Calculated properties

r²SCAN gives YMgCo₂Ge₂ (space group P3̄m1, #164) a logarithmic volume derivative of the magnetic moment of 2.35 and a bulk modulus of 102 GPa. r²SCAN predicts that TaV₄Mn₅ (space group P4/mmm, #123) has a logarithmic volume derivative of the magnetic moment of 1.83 and a bulk modulus of 104 GPa. r²SCAN gives rhombohedral Th₂Co₁₇ a logarithmic volume derivative of the magnetic moment of 0.79 and a bulk modulus of 160 GPa. r²SCAN+U predicts that Co2Fe3Ti(PO4)6 (space group R3) has a logarithmic volume derivative of the magnetic moment of -0.24 and a bulk modulus of 126 GPa. r²SCAN predicts that V₅WCr₄ (space group P4/mmm, #123) has a logarithmic volume derivative of the magnetic moment of 4.65 and a bulk modulus of 148 GPa. r²SCAN gives Pt₂FeAl (space group I4/mmm, #139) a logarithmic volume derivative of the magnetic moment of 0.31 and a bulk modulus of 213 GPa. r²SCAN gives CeSi₂ (space group I4₁/amd, #141) a logarithmic volume derivative of the magnetic moment of 1.27 and a bulk modulus of 76.9 GPa. r²SCAN+U gives Ba₃LaFe₂O₉ (space group P3̄m1, #164) a logarithmic volume derivative of the magnetic moment of 0.43 and a bulk modulus of 115 GPa.